{"formula": "Sc3GaO", "sg": "C2/c, no. 15", "xc": "r2SCAN", "conventional cell volume (Z = 4) [Å³]": 356.5}
{"formula": "B7N3P3As", "sg": "Imm2, no. 44", "xc": "r2SCAN", "unit cell volume [Å³]": 260.5, "number of atoms in the cell": 28}
{"formula": "Pt3Ni3Cd2", "sg": "Pmmm, no. 47", "xc": "HSE06", "unit cell volume (8 atoms) [Å³]": 120.8}
{"formula": "ZnSnO3", "sg": "Pnma, no. 62", "xc": "MACE-MPA-0 (machine-learned potential)", "unit-cell volume [Å³]": 229.4, "number of atoms in the cell": 20}